Calculated properties

According to r2SCAN meta-GGA, TaRuPt4 in F-43m has a density of 18.23 g/cm³, a mean distance to the nearest neighbour of 2.722 Å, a lattice constant a of 7.288 Å and a mean distance from the Pt site to its 6 nearest neighbours of 2.577 Å.
At the HSE06 hybrid DFT level, the (100) surface of TlNO3-III in Pnma (ending in 2 O over N, from the bulk band edges) shows a surface ionization energy of 7.6 eV.
At the r2SCAN meta-GGA level, TiTaPdAu in P4mm shows a field gradient Vzz (Ti) of 1.44 ×10²¹ V/m², a field gradient's asymmetry (Ti) of 0.00, a quadrupole coupling size (Ti) of 8.62 MHz, a highest NQR line (Ti) of 1.85 MHz, a field gradient Vzz (Ta) of 11.4 ×10²¹ V/m² and a field gradient's asymmetry (Ta) of 0.00.
At the r²SCAN+rVV10 level, Cs2NaSmI6 in Fm-3m shows a field gradient Vzz (Cs) of 0.00 ×10²¹ V/m², a field gradient Vzz (Na) of 0.00 ×10²¹ V/m², a field gradient Vzz (Sm) of 0.00 ×10²¹ V/m², a field gradient Vzz (I) of 11.4 ×10²¹ V/m², a field gradient's asymmetry (I) of 0.00 and a quadrupole coupling size (I) of 189 MHz.